Calculated properties

Calculations on a Pd(111) [Fm3̄m]/CaZn₂P₂(0001) [P3̄m1] stack with r²SCAN+rVV10 (remark: this method failed a lab check: work of separation) yield a work of separation of 2.19 J/m².
Calculations on InP(100) [F4̄3m]/PbS(100) [Fm3̄m] with r²SCAN+rVV10 with HSE06 band edges yield a valence offset (film less substrate) of -0.237 eV.